When (SiO2)0.726(Y2O3)0.143(Ta2O5)0.048(TiO2)0.083 glass is calculated with HSE06 (remark: a learned potential made the glass), the calculated energy gap including band tails is 4.681 eV.
We ran HSE06 on Si0.68Y0.2Al0.12O1.099N0.494 glass (remark: a learned potential made the glass) and found that its calculated energy gap including band tails is 4.552 eV.
We ran HSE06 on (Al2O3)0.515(SiO2)0.394(TiO2)0.091 glass (remark: a learned potential made the glass) and found that its calculated energy gap including band tails is 4.364 eV.
When (La2O3)0.429(SiO2)0.571 glass is calculated with HSE06 (remark: a learned potential made the glass), the calculated energy gap including band tails is 5.558 eV.